With r2SCAN meta-GGA, we obtain for Zr₃Nb₂Ge₃B [P6₃/mcm, no. 193] a r2SCAN full-QHA average linear CTE at 300 K of 7.3 ×10⁻⁶ K⁻¹ and a magnitude of negative relative to positive mode contributions to the thermal expansion coefficient at 300 K (r2SCAN) of 0.0 %.
Calculations on SrSiF₆ [R3̄m, no. 166] with r2SCAN, fully quasi-harmonic yield a r2SCAN full-QHA average linear CTE at 300 K of 26.4 ×10⁻⁶ K⁻¹.
With r2SCAN meta-GGA, we obtain for CuAu-ordered CuInS₂ [P4̄m2, no. 115] a r2SCAN full-QHA average linear CTE at 300 K of 9.7 ×10⁻⁶ K⁻¹, a r²SCAN fraction of the positive part of CTE(300 K) compensated by modes with γ_i < 0 of 8 % and a thermal expansion coefficient along the axis of lowest expansion at 300 K calculated with r2SCAN of 8.6 ×10⁻⁶ K⁻¹.
With r2SCAN meta-GGA, we obtain for DyPdGa2 [Cmcm] a r2SCAN full-QHA average linear CTE at 300 K of 14.1 ×10⁻⁶ K⁻¹ and a r²SCAN fraction of the positive part of CTE(300 K) compensated by modes with γ_i < 0 of 0.0 %.
Calculations on Ni₃B [Pnma, no. 62] with r2SCAN meta-GGA yield a r2SCAN full-QHA average linear CTE at 300 K of 10.4 ×10⁻⁶ K⁻¹ and a r²SCAN fraction of the positive part of CTE(300 K) compensated by modes with γ_i < 0 of 0.0 %.
With r2SCAN, fully quasi-harmonic, we obtain for BaBiO₂Cl [Cmcm, no. 63] a r2SCAN full-QHA average linear CTE at 300 K of 23.3 ×10⁻⁶ K⁻¹.
Calculations on Heusler Co₂MnSi with r2SCAN meta-GGA yield a r2SCAN full-QHA average linear CTE at 300 K of 8.6 ×10⁻⁶ K⁻¹ and a r²SCAN fraction of the positive part of CTE(300 K) compensated by modes with γ_i < 0 of 0.0 %.
With r2SCAN meta-GGA, we obtain for TmZn₂ [Imma, no. 74] a r2SCAN full-QHA average linear CTE at 300 K of 16.0 ×10⁻⁶ K⁻¹, a r²SCAN fraction of the positive part of CTE(300 K) compensated by modes with γ_i < 0 of 0.0 % and an Eα² at 300 K (Young's modulus E, mean linear CTE α from r2SCAN) of 27.3 J/(m³ K²).
Calculations on NaIn [Fd3̄m, no. 227] with r2SCAN meta-GGA yield a r2SCAN full-QHA average linear CTE at 300 K of 41.7 ×10⁻⁶ K⁻¹, a r²SCAN fraction of the positive part of CTE(300 K) compensated by modes with γ_i < 0 of 0.0 % and an Eα² at 300 K (Young's modulus E, mean linear CTE α from r2SCAN) of 49.3 J/(m³ K²).
Calculations on BaAu₄Cd₂ [I4/mmm, no. 139] with r2SCAN meta-GGA yield a r2SCAN full-QHA average linear CTE at 300 K of 34.2 ×10⁻⁶ K⁻¹ and a magnitude of negative relative to positive mode contributions to the thermal expansion coefficient at 300 K (r2SCAN) of 0.0 %.